r²SCAN run on YMnRuGe2 (I-4m2), (103) surface, ending in Mn over Ge finished: E_vac − E_F = 3.86 eV
r²SCAN run on TiTaC2 (P4/mmm), (110) surface, ending in TiTaC2 over TiTaC2 finished: E_vac − E_F = 3.77 eV
HSE run on Ba2Pt4InSn (P-3m1), (10-10) surface, 12.0 Å film finished: E_vac − E_F = 3.44 eV
r²SCAN run on Ti5Ga3 (10-10) surface (P63/mcm), outermost layer Ti, subsurface Ti and Ga finished: E_vac − E_F = 3.63 eV
TASK run on KRhF6 (11-20) surface (R-3m), 11.3 Å thick film finished: E_vac − E_F = 7.86 eV
r²SCAN run on Sr3YMg4 (001) surface (P4/mmm), outermost layer Sr, subsurface Mg finished: E_vac − E_F = 2.65 eV
r²SCAN run on SrRh12B6 (12-32) surface (R-3m) finished: E_vac − E_F = 4.29 eV
r²SCAN run on LaRh2ZnSi (P4/nmm), (101) surface, ending in RhZn over Si finished: E_vac − E_F = 4.58 eV
r²SCAN run on Hf3Si (101) surface (I4/mmm), outermost layer Hf, subsurface Hf and Hf finished: E_vac − E_F = 3.36 eV
r2SCAN+rVV10 run on InTa2WSe6 (0001) surface (P-6) finished: E_vac − E_F = 4.42 eV
r²SCAN run on Zr3AuIn2 (001) surface (P4/mmm), outermost layer Zr, subsurface Au finished: E_vac − E_F = 4.10 eV
r²SCAN run on CaPd2As2 (I4/mmm), (001) surface, ending in half a plane of Ca over As finished: E_vac − E_F = 2.86 eV
r²SCAN run on SrCoZn2Ga (001) surface (P4/mmm), outermost layer a half-occupied layer of SrGa, subsurface CoZn2 finished: E_vac − E_F = 3.24 eV
r²SCAN run on hexagonal zirconium monoxide (10-11) surface (P-62m), 7.8 Å thick film finished: E_vac − E_F = 3.16 eV
r2SCAN+SOC run on Zr2AlSi2 (100) surface (Immm), 3.9 Å thick film finished: E_vac − E_F = 4.45 eV
r²SCAN run on ZrRh4Zn2Ga (001) surface (P4/mmm), outermost layer a half-occupied layer of ZnGa, subsurface 2 Rh finished: E_vac − E_F = 4.42 eV